DFT results

With vdW-DF2, we obtain for NiO$_2$ (nickel dioxide) [Fd$\bar{3}$m] a cell volume (Z = 16) of 537.5 Å³.

With PET-OMat-S (machine-learned potential), we obtain for half-Heusler MgPtSb a volume of the conventional unit cell of 257.0 Å³, a number of formula units Z of 4 and a volume per atom of 21.41 Å³.

With MACE-MPA-0 (machine-learned potential), we obtain for HfNbN2 [P4/mmm] a unit-cell volume of 45.40 Å³ and a number of atoms in the cell of 4.

Calculations on SnV2I6 [R3m] with r2SCAN+rVV10 yield a unit-cell volume (hexagonal axes, Z = 9) of 2833 Å³.